Simulation summary

| formula | theory | correction by the RPA to the energy above the start [meV per atom] | energy above the start by the RPA [meV per atom] |
|---|---|---|---|
| ilmenite sodium antimonate | the RPA on two polymorphs | 0.0 | 0.0 |